Computed values

* V2Se8I (I422): GGA-PBE cell volume V (Z = 4) 1196 Å³
* wurtzite tin carbide: LDA unit cell volume 63.50 Å³, number of formula units Z 2
* PtCo₂RuAl₄ (I4/mmm): r²SCAN conventional cell volume (Z = 4) 402.3 Å³
* LaRu₂GeSi (I4mm): r²SCAN conventional cell volume (10 atoms) 183.2 Å³
* YbRhO3 (Cmcm): r²SCAN volume of the conventional unit cell (Z = 4) 218.4 Å³
* TaTiSi (I4/mmm): vdW-DF2 unit cell volume 197.8 Å³, number of atoms in the cell 12
* Y₃TiO₆ (Cmmm): r2SCAN+U cell volume (40 atoms) 684.4 Å³
* ZnFeB₄C₁₆N₁₆ (P3̄m1): r2SCAN+rVV10 cell volume (Z = 1) 545.7 Å³, volume per atom 14.36 Å³
* Na₂Li₄PSb (Pmm2): PBEsol+D4 (remark: doubtful: it relaxed to a cell whose proportions differ from the given one's by over 8%) unit-cell volume (8 atoms) 156.2 Å³
* In4GaAlAs6 (P3m1): GGA-PBEsol unit cell volume (12 atoms) 315.9 Å³, volume per atom 26.33 Å³
* Sc₄InGeC₂ (P6̄m2): r²SCAN volume of the unit cell 140.8 Å³, number of formula units Z 1
* Fe2GaN (P21): GGA-PBEsol unit cell volume 83.01 Å³, number of atoms in the cell 8, volume per atom 10.38 Å³
* BiCd₂O₂(AsO₄) (Cmc2₁): r²SCAN volume of the unit cell (Z = 4) 566.4 Å³
* K₄ZnSb₂ (R3̄m): HSE conventional cell volume (hexagonal axes) 913.9 Å³, number of formula units Z 3
* MgSn₃O₄ (P4mm): MACE-MPA-0+D3(BJ) (machine-learned potential) volume of the unit cell (Z = 1) 141.4 Å³, volume per atom 17.68 Å³
* Sn₃Ge₄C (P3m1): r2SCAN+D3(BJ) unit cell volume (8 atoms) 189.7 Å³
* Rb2KNbO4 (I-42m): TM volume of the unit cell (Z = 2) 372.0 Å³
* KThPa₂O₃N₃ (C2/m): r2SCAN+rVV10 volume of the conventional unit cell 668.0 Å³, number of formula units Z 4
* PbCaTiSnO6 (F-43m): GGA-PBEsol volume of the unit cell 500.0 Å³, number of atoms in the cell 40
* strontium ferrate(IV) (C2/m): r2SCAN+U volume of the conventional unit cell (Z = 8) 484.8 Å³
* MnCo₂Al₃ (P3̄m1): r²SCAN cell volume (6 atoms) 73.68 Å³
* delta-AuSn (P63/mmc): r2SCAN0 volume of the conventional unit cell (4 atoms) 90.84 Å³, volume per atom 22.71 Å³
* Ba₃Sr₅ (Cmmm): r²SCAN cell volume V 951.2 Å³, number of atoms in the cell 16
* FrFeSn2O6 (Cm): r2SCAN+U cell volume 374.8 Å³, number of atoms in the cell 20